Simulation summary

At the DFT-PBEsol level, NbOsSb [F-43m] shows a unit cell volume (Z = 4) of 234.6 Å³.
According to PET-OMAD-S (machine-learned potential), WC₂ [R-3m] has a unit cell volume (hexagonal axes) of 76.70 Å³ and a number of atoms in the cell of 9.